Crystal, Space group, System, Method, Work function φ [eV]
Co3Al2Sn2(100) surface, Immm, -, r2SCAN meta-GGA, 4.64
Hf3TaNb2C6, C2/m, "(010) surface, 4.8 Å film", r2SCAN+SOC, 3.75